Computed values

Formula	Space group	System	Functional	Energy of cleavage [J/m^2]
SnI2O6F2	P21	two-dimensional structure, 1L nanosheet	HSE06+D3	0.3